According to r2SCAN, a self-trapped hole (STH) in BaCu2O2 (space group I4_1/amd, no. 141) (remark: no self-trapped carrier was found) has a stabilisation energy of the self-trapped state of 0.00 eV.

At the r2SCAN level, a self-trapped electron in MgZn3S4 (space group I-42m) (remark: no self-trapped carrier was found) shows a stabilisation energy of the self-trapped state of 0.00 eV.

According to r2SCAN+rVV10, a self-trapped hole (STH) in AsInTeZn (space group R3m, no. 160) (remark: no self-trapped carrier was found) has a stabilisation energy of the self-trapped state of 0.00 eV.

According to r2SCAN, a self-trapped hole (STH) in X2-yttrium orthosilicate (space group C2/c, no. 15) has a stabilisation energy of the self-trapped state of 0.97 eV, an energy level above the valence band maximum of 2.51 eV, a lattice distortion energy of 1.54 eV and a hopping activation energy Ea of 0.11 eV.

At the r2SCAN level, a self-trapped hole (STH) in K3Ge(OH)S3·H2O (space group P-1, no. 2) shows a stabilisation energy of the self-trapped state of 0.66 eV, an energy level above the valence band maximum of 1.78 eV and a lattice distortion energy of 1.12 eV.